1. ordered Ge0.5Sn0.5Te0.25S0.25Se0.5 (Cm), at p = 2 GPa: TPSS computed smallest direct gap 0.391 eV